Within r2SCAN, Sr3YRhO6 (#167) is found to have a specific heat at 300 K of 0.422 J/(g K).
Within r2SCAN, Hf3Au2Al4 (#12) is found to have a states at the Fermi level per eV per atom of its element (Hf 5d) of 0.82, a states at the Fermi level per eV per atom of its element (Au 5d) of 0.12 and a states at the Fermi level per eV per atom of its element (Al 3p) of 0.16.
C14H30CuN8O2S2 (#2) was studied in r2SCAN+rVV10, where its quadrupole coupling size (O) equals 9.76 MHz, its highest NQR line (O) equals 2.59 MHz, its field gradient Vzz (S) equals 21.8 ×10²¹ V/m², its field gradient's asymmetry (S) equals 0.12, its quadrupole coupling size (S) equals 36.6 MHz and its highest NQR line (S) equals 18.3 MHz.
Within r2SCAN, Rh2SnSi (Pmmn) is found to have a unscreened plasma energy of free electrons of 5.49 eV, a least unscreened plasma energy over polarisations of 4.20 eV, a lowest plasmon of 18.84 eV, a plasmonic quality −ε1/ε2 at 633 nm of 0.08, a sunlight absorbed by an opaque piece of 45 % and a daylight through a 10 nm film of 33 %.
Within r2SCAN, a (100) slab of LuZnSn2 (about 8 Å thick, with Y for the outermost Lu) is found to have a density of states within about 0.2 eV of the Fermi level of 0.527 states/eV per atom.
Mg8AuAl2 (#71) was studied in r2SCAN, where its plasma frequency equals 5.17 eV, its rms Fermi velocity equals 7.82 ×10⁵ m/s, its resistivity times mean free path equals 15.5 ×10⁻¹⁶ Ω m², its lowest plasma frequency equals 4.86 eV, its highest plasma frequency equals 5.36 eV and its resistivity times mean free path along best axis equals 15.0 ×10⁻¹⁶ Ω m².
Within r2SCAN+U, Li4Nb3V3Sb2O16 (#8) is found to have an electrons per atom (filled shells, Sb 5p) of 1.4, a band centre from the valence band top (filled shells, Sb 5p) of -5.70 eV, an electrons per atom (filled shells, O 2p) of 5.0 and a band centre from the valence band top (filled shells, O 2p) of -4.77 eV.
Within r2SCAN, ZrB12 in contact with ZnO(0001) is found to have an interface energy of -1.03 J/m².
Ti5As2S (#55) was studied in r2SCAN, where its width of hyperbolic range equals 0.00 eV and its mean interband ε2 from 800 to 2500 nm equals 44.
Within PET-OMat-S (machine-learned potential), Co2Sb3 (#167) is found to have a volume of 19.5 Å³ per atom.
Within r2SCAN, Y4Mg3 (#139) is found to have a plasma frequency of 2.64 eV, a rms Fermi velocity of 3.49 ×10⁵ m/s, a resistivity times mean free path of 28.2 ×10⁻¹⁶ Ω m², a lowest plasma frequency of 1.90 eV, a highest plasma frequency of 2.94 eV and a resistivity times mean free path along best axis of 23.9 ×10⁻¹⁶ Ω m².
The 119Sn Mössbauer spectrum of La6IrSn2 (#189) was studied in r2SCAN, where its isomer shift against CaSnO3 or SnO2 (Sn) equals 1.88 mm/s.
Within r2SCAN, Y5Se2S5 (#12) is found to have an energy of formation of -2.31 eV per atom.
Within r2SCAN, Tm2Zn17 (#194) is found to have a nearest neighbours (Zn–Zn) of 2.50 Å and a nearest neighbours (Tm–Zn) of 3.01 Å.
TmCrO3 (Pnma) (at 600 K) was studied in r2SCAN+U, where its lattice thermal conductivity (a) equals 4.4 W/(m K), its lattice thermal conductivity (b) equals 3.7 W/(m K) and its lattice thermal conductivity (c) equals 4.0 W/(m K).
A V_N-C_B pair in h-BN was studied in HSE06 (remark: C_B–v_N can rearrange into a lower defect), where its net spin moment (charge +2) equals 0 μB, its net spin moment (charge +1) equals 1 μB, its net spin moment (charge 0) equals 0 μB and its net spin moment (charge -2) equals 0 μB.
Within r2SCAN+rVV10, R-3m LiRhO2(0001) with a C2/c GdNbO4(110) overlayer is found to have a work of separation of 1.82 J/m², a shortest distance across of 1.85 Å and an interface dipole of 0.80 eV.
Co3V2O8 (#36) was studied in HSE06, where its theoretical least direct gap equals 3.34 eV.
Sc3MgIr8 (#156) was studied in r2SCAN, where its interband ε2 (3 eV) equals 18 and its interband ε2 (5 eV) equals 8.8.
Within r2SCAN, Ti3Pt2Au (#123) is found to have a bulk modulus of 187 GPa.
Within r2SCAN+D3(BJ), CuBi (#51) is found to have a density of states within about 0.2 eV of the Fermi level of 0.304 states/eV per atom.
Mn2O(PO4) (#62) was studied in r2SCAN+U, where its elastic constant (C11) equals 116 GPa, its elastic constant (C12) equals 80.3 GPa, its elastic constant (C13) equals 82.8 GPa, its elastic constant (C22) equals 228 GPa, its elastic constant (C23) equals 116 GPa and its elastic constant (C33) equals 144 GPa.
Within r2SCAN, V6AuSn (#38) is found to have a net moment of 0.00 μB per atom.
Within HSE06, TlPu2I6 (#162) is found to have a theoretical band gap of 0.53 eV.
Within r2SCAN+rVV10, Nd3Au3Bi4 (#220) (at 300 K) is found to have a median speed (heat carriers) of 1.6 km/s.
Within r2SCAN with HSE06 band edges, Mo on Zr's site in ZrO2 (P42/nmc) (in the growth that favours it most) is found to have a formation energy with Fermi level in mid gap of 0.58 eV.
Within r2SCAN, Sc2Te (#164) is found to have a density of 4.535 g/cm³, a mean distance to the nearest neighbour of 2.907 Å, a lattice constant a of 3.814 Å, a lattice constant c of 6.322 Å and a mean distance from the Te site to its 6 nearest neighbours of 2.907 Å.
La3Mg4Zn4 (#71) was studied in r2SCAN, where its energy of formation equals -0.24 eV per atom.
SnGeSe2 (#26) (at 600 K) was studied in r2SCAN+rVV10, where its median speed (heat carriers along the best direction) equals 1.3 km/s and its median lifetime (heat carriers along the best direction) equals 3.5 ps.
Within PBEsol, a neutral V_Sb center (site 2 of 3) in Ga3AsSb2 (#25) (24-atom cell) is found to have a theoretical gap between filled and empty levels of 0.000 eV.
Within r2SCAN+rVV10, C2/c LiTa3O8(010) with an I4/mcm Ir3Si(101) overlayer (remark: this method failed a lab check: work of separation) is found to have a work of separation of 1.63 J/m².
Within r2SCAN+rVV10, Cd2Ge2As3P (C2) is found to have an energy above hull of 2 meV/atom, a cohesive energy of 3.08 eV/atom and a density of 5.37 g/cm³.